At the r2SCAN level, LaZrSbO6 (space group P312) shows a hull distance of 50 meV per atom, a cohesive energy of the solid of 6.16 eV per atom, a calculated density of 5.69 g/cm^3 and a ΔEf with SOC of -2.914 eV per atom. According to r2SCAN+U, MnIn₂SnO₆ (space group R3̄) has a hull distance of 89 meV per atom, a calculated density of 6.35 g/cm^3 and a ΔEf with SOC of -1.868 eV per atom. According to r2SCAN+rVV10, NaTlBr₂ (space group R3̄m) has a hull distance of 28 meV per atom, a cohesive energy of the solid of 2.96 eV per atom, a calculated density of 5.27 g/cm^3 and a ΔEf with SOC of -1.306 eV per atom. According to r2SCAN+rVV10, RbAgGa₂Cl₈ (space group P3̄) has a hull distance of 0.0 meV per atom, a cohesive energy of the solid of 3.21 eV per atom and a calculated density of 3.23 g/cm^3. According to r2SCAN+rVV10, Mg₂In₂Se₄S (space group P3̄m1) has a hull distance of 38 meV per atom, a cohesive energy of the solid of 3.59 eV per atom and a calculated density of 4.65 g/cm^3. At the r2SCAN+U level, NaNiIrO4 (space group Imma) shows a hull distance of 36 meV per atom, a calculated density of 6.72 g/cm^3 and a ΔEf with SOC of -1.250 eV per atom. According to r2SCAN+rVV10, Rb₃USe₄ (space group P2/c) has a hull distance of 0.0 meV per atom, a cohesive energy of the solid of 3.89 eV per atom, a calculated density of 4.85 g/cm^3 and a ΔEf with SOC of -1.493 eV per atom. At the r2SCAN+U level, ZnVF₅ (space group P2₁/c) shows a hull distance of 43 meV per atom and a calculated density of 4.10 g/cm^3. According to r2SCAN, Na2HAsO4 (space group P21) has a hull distance of 0.0 meV per atom, a cohesive energy of the solid of 4.01 eV per atom and a calculated density of 3.12 g/cm^3. At the r2SCAN+rVV10 level, PuBr₂Cl₄ (space group C2/m) shows a hull distance of 74 meV per atom, a cohesive energy of the solid of 3.16 eV per atom, a calculated density of 4.23 g/cm^3 and a ΔEf with SOC of -1.451 eV per atom. At the r2SCAN level, Hg₂Mo₂O₇ (space group P1̄) shows a hull distance of 0.0 meV per atom, a cohesive energy of the solid of 4.55 eV per atom, a calculated density of 7.05 g/cm^3 and a ΔEf with SOC of -1.634 eV per atom. At the r2SCAN level, CaCuMgF₆ (space group P3̄1c) shows a hull distance of 54 meV per atom, a cohesive energy of the solid of 4.70 eV per atom and a calculated density of 3.52 g/cm^3. At the r2SCAN+U+rVV10 level, K₃CaMn₂Cl₉ (space group P3̄m1) shows a hull distance of 43 meV per atom and a calculated density of 2.45 g/cm^3. At the r2SCAN+rVV10 level, PdNbI₆ (space group C2/m) shows a hull distance of 46 meV per atom, a cohesive energy of the solid of 2.91 eV per atom, a calculated density of 5.50 g/cm^3 and a ΔEf with SOC of -0.403 eV per atom. According to r2SCAN+rVV10, YCuSnTe₃ (space group Pnma) has a hull distance of 46 meV per atom, a cohesive energy of the solid of 4.01 eV per atom, a calculated density of 6.41 g/cm^3 and a ΔEf with SOC of -0.757 eV per atom. At the r2SCAN level, Sr2ScOsO6 (space group P21/c) shows a hull distance of 0.0 meV per atom, a cohesive energy of the solid of 6.07 eV per atom, a calculated density of 6.59 g/cm^3 and a ΔEf with SOC of -2.793 eV per atom. At the r2SCAN+rVV10 level, Cs₂NaAsBr₆ (space group Fm3̄m) shows a hull distance of 25 meV per atom, a cohesive energy of the solid of 2.87 eV per atom and a calculated density of 4.22 g/cm^3. According to r2SCAN+rVV10, Na₂CaPbCl₆ (space group R3) has a hull distance of 32 meV per atom, a cohesive energy of the solid of 3.65 eV per atom, a calculated density of 3.14 g/cm^3 and a ΔEf with SOC of -2.077 eV per atom. According to r2SCAN, Sr₂CoN₂ (space group C2/m) has a hull distance of 50 meV per atom, a cohesive energy of the solid of 4.21 eV per atom and a calculated density of 4.90 g/cm^3. According to r2SCAN, Cu₂InAlSe₃S (space group P1) has a hull distance of 24 meV per atom, a cohesive energy of the solid of 3.73 eV per atom and a calculated density of 5.04 g/cm^3. According to r2SCAN+rVV10, LiCaI₃ (space group P2₁/m) has a hull distance of 17 meV per atom, a cohesive energy of the solid of 3.28 eV per atom, a calculated density of 3.84 g/cm^3 and a ΔEf with SOC of -1.620 eV per atom. At the r2SCAN+rVV10 level, RbPbHgBr₅ (space group C2/c) shows a hull distance of 61 meV per atom, a cohesive energy of the solid of 2.57 eV per atom, a calculated density of 4.96 g/cm^3 and a ΔEf with SOC of -1.028 eV per atom. According to r2SCAN+rVV10, C₁₅H₉BrCrO₃ (space group P1̄) has a hull distance of 320 meV per atom, a cohesive energy of the solid of 5.35 eV per atom and a calculated density of 1.89 g/cm^3. At the r2SCAN+U level, NaZnFe₂(PO₄)₃ (space group P2₁2₁2₁) shows a hull distance of 6 meV per atom and a calculated density of 3.45 g/cm^3. According to r2SCAN, Na4Sc3SbSe8 (space group R-3m) has a hull distance of 12 meV per atom, a cohesive energy of the solid of 4.01 eV per atom, a calculated density of 4.29 g/cm^3 and a ΔEf with SOC of -1.556 eV per atom. According to r2SCAN, Li4Sr3Si2N6 (space group C2/m) has a hull distance of 0.0 meV per atom, a cohesive energy of the solid of 4.39 eV per atom and a calculated density of 3.91 g/cm^3. According to r2SCAN, YBiO2S (space group P3m1) has a hull distance of 61 meV per atom, a cohesive energy of the solid of 5.25 eV per atom, a calculated density of 6.88 g/cm^3 and a ΔEf with SOC of -2.152 eV per atom. According to r2SCAN, ErAgSe₂ (space group P2₁2₁2₁) (remark: 4f levels left out) has a hull distance of 6 meV per atom and a calculated density of 7.39 g/cm^3. In experiments on ErAgSe2 (P212121), the density is 7.32 g/cm³ (orthorhombic, AgErSe2 type, X-ray density). At the r2SCAN level, CsK₂NpO₅ (space group Immm) shows a hull distance of 0.0 meV per atom, a cohesive energy of the solid of 4.75 eV per atom, a calculated density of 5.07 g/cm^3 and a ΔEf with SOC of -2.466 eV per atom. At the r2SCAN+rVV10 level, BiSb₃Se₆ (space group P2₁/m) shows a hull distance of 23 meV per atom, a cohesive energy of the solid of 3.02 eV per atom, a calculated density of 6.13 g/cm^3 and a ΔEf with SOC of -0.271 eV per atom. According to r2SCAN, lead zirconate titanate 50/50 (space group P4mm) has a hull distance of 21 meV per atom, a cohesive energy of the solid of 5.93 eV per atom, a calculated density of 7.82 g/cm^3 and a ΔEf with SOC of -2.559 eV per atom. According to r2SCAN, kesterite AZTS has a hull distance of 0.0 meV per atom, a cohesive energy of the solid of 3.28 eV per atom, a calculated density of 4.77 g/cm^3 and a ΔEf with SOC of -0.496 eV per atom. As measured, Ag2ZnSnS4 (I-4) has a density of 4.822 g/cm³ (pirquitasite, X-ray density, natural mineral).